DFT results

r2SCAN gives C4TaV5 [C2/m] a net moment of 0.00 μB/atom.
r2SCAN predicts that MnRu2Sn [Fm-3m] has a net moment of 0.00 μB/atom.
r2SCAN predicts that Sr3Ca3Al4Te2O18 [P321] has a net moment of 0.00 μB/atom.
r2SCAN+rVV10 gives half-Heusler PbPtZr a net moment of 0.00 μB/atom.
r2SCAN predicts that B2NiTi2 [Cmmm] (remark: the magnetic order is undecided) has a net moment of 0.00 μB/atom.
HSE06 gives ZnO [F-43m] a net moment of 0.00 μB/atom. Measurements on ZnO (P63mc) find a saturation moment per atom of 0.0045 μB (298 K, defect-induced, 480 nm sputtered oxygen-tuned film; thicker films diamagnetic, SQUID magnetometry).
r2SCAN+U gives CoO3Y [Pnma] a net moment of 0.00 μB/atom.
r2SCAN gives Co3La2Si [R-3m] a net moment of 0.05 μB/atom.
HSE06 gives AgCu2AsS4 [I-42m] a net moment of 0.00 μB/atom.
r2SCAN gives Pt2TaV [Cmmm] a net moment of 0.00 μB/atom.
r2SCAN predicts that LaN3Ni [C2/m] has a net moment of 0.00 μB/atom.
r2SCAN predicts that AmNaO4P [P3m1] has a net moment of 1.00 μB/atom.